[r2SCAN+rVV10] orthorhombic Rb₂MnSiS₄ (Fddd, #70): volume = 27.5 Å³/atom